{"formula": "CaSeSrTe", "sg": "R3m", "xc": "r²SCAN with spin–orbit coupling", "undoped Seebeck coefficient at 900 K [μV K⁻¹]": -378}
{"formula": "calcium chromate", "sg": "Cmcm", "xc": "r²SCAN shifted to the HSE06 gap", "long-wavelength index of refraction": 1.95, "electronic dielectric constant": 3.82, "real part of the complex refractive index at 589 nm": 2.03, "static electronic birefringence": 0.047, "birefringence (λ = 589 nm)": 0.050, "Abbe's number": 18}
{"formula": "AgMg2WO6", "sg": "P1", "xc": "r²SCAN", "volume per atom [Å^3/atom]": 11.4}
{"formula": "CoGeTi", "sg": "P-62m", "xc": "r²SCAN", "σ_abs/V for a small spherical nanoparticle in water at λ = 400–700 nm [μm²/μm³]": 8.0, "σ_abs/V for a small spherical nanoparticle in water at λ = 700–1350 nm [μm²/μm³]": 2.3}
{"formula": "C7H13N3O3", "sg": "P-1", "xc": "r²SCAN+rVV10", "volume per atom [Å^3/atom]": 7.9}
{"formula": "As2BaCaMg", "sg": "Cmc21", "xc": "r²SCAN+rVV10", "remark": "without LO-TO splitting", "highest Γ-point phonon frequency [1/cm]": 293}
{"formula": "B2O6SrY", "sg": "C2/c", "xc": "r²SCAN", "net spin moment [μ_B/atom]": 0.10}
{"formula": "PtRhTiZn", "sg": "I-4m2", "xc": "r²SCAN", "imaginary part of the dielectric constant due to interband transitions at 3 eV": 24, "imaginary part of the dielectric constant due to interband transitions at 5 eV": 7.9}
{"formula": "GaInO6Zn3", "sg": "Cm", "xc": "r²SCAN", "Pugh ratio (K/G)": 3.12, "longitudinal elastic wave velocity (vl) [km/s]": 6.17, "speed of sound (transverse waves) [km/s]": 2.92, "average sound speed v_avg [km/s]": 3.29, "Debye temperature (ΘD) [K]": 430, "κL,min [W/m-K]": 1.3}
{"formula": "silver tellurite", "sg": "P21/c", "xc": "HSEsol", "net spin moment [μ_B/atom]": 0.00}
{"formula": "BaCoOS", "sg": "Cmcm", "case": "one barium and one cobalt atom with their lattice sites swapped, charge: 0", "xc": "r²SCAN", "remark": "ends as another defect, in which an exchanged atom lies far from the site that it was given", "energy cost of swapping two nearby atoms [eV]": 4.39}
{"formula": "MgPb2S2Se", "sg": "P3m1", "case": "chlorine-on-selenium substitution, 1 in every 4 substituted", "xc": "GGA-PBEsol", "remark": "doubtful", "net μ_spin per cell [Bohr magnetons]": 0.169, "highest spin moment of any atom [Bohr magnetons]": 0.008}